Computed values

MACE-MPA-0 (machine-learned potential) gives AuInS2 [No. 84] a second-order elastic constant C44 of 4.28 GPa, a Poisson's ratio from the Hill-averaged bulk and shear moduli of 0.247, a polycrystalline P-wave velocity of 1.826 km s⁻¹, a polycrystalline shear wave velocity of 1.058 km s⁻¹ and an elastic-constant Debye temperature T_D of 108.5 K.

GGA-PBEsol predicts that ZrIrCoZn [No. 216] has a second-order elastic constant C44 of 95.42 GPa, a Poisson's ratio from the Hill-averaged bulk and shear moduli of 0.349, a polycrystalline P-wave velocity of 4.966 km s⁻¹, a polycrystalline shear wave velocity of 2.392 km s⁻¹ and an elastic-constant Debye temperature T_D of 328.8 K.

MACE-MPA-0 (machine-learned potential) gives SrCdO2 [P3121] a second-order elastic constant C44 of 13.88 GPa, a Poisson's ratio from the Hill-averaged bulk and shear moduli of 0.397, a polycrystalline P-wave velocity of 4.304 km s⁻¹, a polycrystalline shear wave velocity of 1.781 km s⁻¹ and an elastic-constant Debye temperature T_D of 225.9 K.

MACE-MPA-0 (machine-learned potential) predicts that Y2CoPd3 [No. 166] has a second-order elastic constant C44 of 36.19 GPa, a Poisson's ratio from the Hill-averaged bulk and shear moduli of 0.326, a polycrystalline P-wave velocity of 4.487 km s⁻¹, a polycrystalline shear wave velocity of 2.281 km s⁻¹ and an elastic-constant Debye temperature T_D of 287.6 K.